DFT results

MoNi5Cu2 (space group I4/mmm) | DFT-r2SCAN | (ρλ)_max (worst transport axis): 11.6 ×10⁻¹⁶ Ω m²
CaCoRhSi2 (space group I-4m2) | DFT-r2SCAN | (ρλ)_max (worst transport axis): 19.0 ×10⁻¹⁶ Ω m²
KCuMnSe3 (space group P21/m) | DFT-r2SCAN | (ρλ)_max (worst transport axis): 321 ×10⁻¹⁶ Ω m² | current spin polarization: 59 %
As2PZr3 (space group Immm) | DFT-r2SCAN | (ρλ)_max (worst transport axis): 26.4 ×10⁻¹⁶ Ω m²
Sr2NiRuZn6 (space group R-3m) | DFT-r2SCAN | (ρλ)_max (worst transport axis): 24.6 ×10⁻¹⁶ Ω m²
Mn2O9RuSr3 (space group P-3m1) | r²SCAN+U | (ρλ)_max (worst transport axis): 50.7 ×10⁻¹⁶ Ω m² | current spin polarization: 100 %
In2IrMg4Pd (space group P-6m2) | DFT-r2SCAN | (ρλ)_max (worst transport axis): 17.6 ×10⁻¹⁶ Ω m²
Co2Ge2Ni (space group Pmma) | DFT-r2SCAN | (ρλ)_max (worst transport axis): 28.9 ×10⁻¹⁶ Ω m² | current spin polarization: 4 %